[r²SCAN+rVV10] Na2USe4 (space group Cmmm): hole eff. mass (c direction) = 1.1 m0, hole effective mass along the a axis = 1.6 m0, hole effective mass along the b axis = 3.0 m0
[r²SCAN+rVV10] C15H9F3O2 (space group P21): hole effective mass along the a axis = 7.7 m0, hole effective mass along the b axis = 30 m0
[DFT-r2SCAN] NaBeN (space group Cmce): hole effective mass along the b axis = 1.4 m0, hole eff. mass (c direction) = 1.5 m0
[DFT-r2SCAN] B2O3-II: hole effective mass along the a axis = 2.4 m0, hole eff. mass (c direction) = 2.5 m0, hole effective mass along the b axis = 5.1 m0
[DFT-r2SCAN] Li3SrTcN3 (space group R-3): effective mass of holes in the a–b plane = 1.7 m0, hole eff. mass (c direction) = 3.0 m0
[DFT-r2SCAN] Cm2Cl5 (space group C2/c): hole effective mass at 2 degrees from the crystallographic c direction = 15 m0
[r²SCAN+rVV10] Ho3NTe3 (space group P21/c): hole effective mass at 13° from [101] = 0.22 m0, hole effective mass at 9° from [10−1] = 0.71 m0, hole effective mass along the b axis = 1.0 m0
[DFT-r2SCAN] Y2Cu2O5 (space group C2/m): hole effective mass along the b axis = 0.38 m0, effective mass of holes at 17° to the ab-plane normal = 4.0 m0, hole effective mass m_h* at 17° from [100] = 28 m0
[r²SCAN+rVV10] RbAuBr3 (space group C2/m): hole effective mass along the b axis = 0.18 m0, hole effective mass at 7 degrees from the crystallographic c direction = 0.32 m0, m_h* (7° from a*) = 1.4 m0
[r²SCAN+rVV10] C15H6CuN7S (space group Pmn21): hole effective mass along the b axis = 0.68 m0, hole eff. mass (c direction) = 27 m0
[DFT-r2SCAN] Ca4Hf4O11 (space group Pm): hole effective mass along the b axis = 0.44 m0, m_h* (38° from a*) = 0.68 m0, hole effective mass at 38 degrees from the crystallographic c direction = 1.3 m0
[DFT-r2SCAN] LiAl(SeO4)2 (space group C2/m): hole effective mass along the b axis = 1.2 m0, effective mass of holes at 19° to the ab-plane normal = 3.1 m0, hole effective mass m_h* at 19° from [100] = 15 m0
[DFT-r2SCAN] NaLuO2 (space group R-3m): effective mass of holes in the a–b plane = 1.4 m0, hole eff. mass (c direction) = 11 m0
[DFT-r2SCAN] Zr2ON2 (space group P1): hole effective mass m_h* at 22° from the b* axis = 3.4 m0, hole effective mass m_h* at 8° from [100] = 4.4 m0, hole effective mass at 11° from [01−1] = 4.6 m0
[r²SCAN+U] Mg2CrTaO6 (space group P21/m): hole effective mass along the b axis = 1.5 m0, hole eff. mass (c direction) = 12 m0
[r²SCAN+U] LiCoAsO4 (space group P21/m): hole effective mass along the b axis = 4.5 m0, hole effective mass at 6 degrees from the crystallographic c direction = 4.7 m0, m_h* (6° from a*) = 43 m0
[DFT-r2SCAN] NaSrVO4 (space group P21/c): m_h* (16° from a*) = 2.5 m0, hole effective mass along the b axis = 4.2 m0, hole effective mass at 16 degrees from the crystallographic c direction = 15 m0
[r²SCAN+U] CoGeF6 (space group R-3): effective mass of holes in the a–b plane = 28 m0
[r²SCAN+rVV10] RaLaBr5 (space group C2/c): hole effective mass m_h* at 7° from [100] = 0.71 m0, effective mass of holes at 7° to the ab-plane normal = 1.5 m0, hole effective mass along the b axis = 3.6 m0
[DFT-r2SCAN] K3Ba2NpO6 (space group C2/m): hole effective mass at 2° from [10−1] = 14 m0, hole effective mass at 2° from [101] = 28 m0
[r²SCAN+U] NaNiHP2O7 (space group P-1): hole effective mass at 16° from [101] = 16 m0, hole effective mass m_h* at 13° from the b* axis = 48 m0
[r²SCAN+rVV10] C4H2OS4 (space group P21/c): hole effective mass m_h* at 17° from [100] = 3.5 m0, effective mass of holes at 17° to the ab-plane normal = 4.5 m0, hole effective mass along the b axis = 7.5 m0
[r²SCAN+rVV10] C6H6N2S (space group P21/c): hole effective mass along the a axis = 3.5 m0, hole effective mass along the b axis = 21 m0
[r²SCAN+U] RbGdNiO3 (space group Cmcm): hole eff. mass (c direction) = 1.8 m0, hole effective mass along the a axis = 27 m0
[DFT-r2SCAN] NaCu(IO3)3 (space group P-1): hole effective mass at 5 degrees from the crystallographic c direction = 5.2 m0, hole effective mass at 11° from [1−10] = 20 m0
[DFT-r2SCAN] CaPbCr2O8 (space group P-3m1): effective mass of holes in the a–b plane = 4.0 m0, hole eff. mass (c direction) = 1.7 m0
[DFT-r2SCAN] Li4BeCl6 (space group Cc): hole effective mass along the a axis = 1.4 m0, hole effective mass along the b axis = 3.5 m0, effective mass of holes along c* = 24 m0
[r²SCAN+U] CrTiTaO6 (space group P42nm): effective mass of holes in the a–b plane = 6.1 m0, hole eff. mass (c direction) = 8.5 m0
[DFT-r2SCAN] YTaO2(TeO3)2 (space group Cmce): hole effective mass along the b axis = 1.2 m0, hole effective mass along the a axis = 1.6 m0
[DFT-r2SCAN] Sr2ZnO3 (space group Pnma): hole eff. mass (c direction) = 2.6 m0, hole effective mass along the a axis = 2.9 m0, hole effective mass along the b axis = 4.7 m0
[r²SCAN+U+rVV10] FeSb2O3Br2 (space group P-1): m_h* (27° from a*) = 6.5 m0, hole effective mass at 17 degrees from the crystallographic c direction = 9.1 m0
[r²SCAN+rVV10] RbCuIrBr6 (space group C2): hole effective mass m_h* at 4° from [100] = 2.9 m0, effective mass of holes at 4° to the ab-plane normal = 25 m0, hole effective mass along the b axis = 34 m0